Calculated properties

Q: What does r²SCAN give for YScO2(O2) in C2/m (spin-paired calculation)?
A: The density is 4.67 g/cm³ and the cohesive energy is 6.41 eV/atom.

Q: What does r²SCAN give for LiCaCd2F8 in Pmmm?
A: The energy of formation is -2.75 eV/atom.